Calculated properties

AsO2 (Pnma), temp. 300 K | r2SCAN+rVV10 | median speed (heat carriers along the best direction) 2.1 km/s | median lifetime (heat carriers along the best direction) 2.7 ps
Co(0001) on TiO2(100) (rutile structure) | r2SCAN+rVV10 (remark: this method failed a lab check: a work of adhesion's change between two substrates) | work of separation 1.11 J/m² | work of adhesion (at most twice the metal's surface energy) 1.11 J/m² | contact angle 124 degrees
Fe2MoAl (P4/mmm) | r²SCAN | nearest neighbours (Fe–Al) 2.57 Å | nearest neighbours (Fe–Mo) 2.59 Å
Ba2AgNi3F12 (C2/m) | r2SCAN+U | energy above hull 79 meV/atom | density 5.12 g/cm³
Au5Ni (P4/mmm), in the unit cell of Pt5Ni | GGA-PBEsol (remark: without LO-TO splitting) | top optical phonon 276 cm⁻¹
BaAs2P (C2/m) | r²SCAN | binding energy of a hydrogen-like donor 30.8 meV | orbital radius of a hydrogen-like donor 15.4 Å | static permittivity that screens a point charge 15.1
HfTiSe4 (Pmn2_1) | r²SCAN | volume 25.3 Å³ per atom
CuAu-type CuInS2 | HSE | computed band gap 1.12 eV [experimental value: CuInS2 (chalcopyrite, I-42d): band gap = 1.5 eV]
AgAu2Sn8 (C2/m) | r²SCAN | colour CIELAB (L*) 91 | colour CIELAB (a*) 0.00 | colour CIELAB (b*) 0.00 | colour CIELAB (C*) 0.00
Ba2VOF6 (Cc) | r2SCAN+U | energy of formation -3.73 eV per atom
SrPd5Ge2 (Immm), at 3 GPa | r²SCAN | density of states within about 0.2 eV of the Fermi level 0.392 states/eV per atom
spinel CoRh2S4, temp. 300 K | r²SCAN | frequency below which heat is carried in 100 nm grains (50%) 86 cm-1 | frequency below which heat is carried in 100 nm grains (90%) 152 cm-1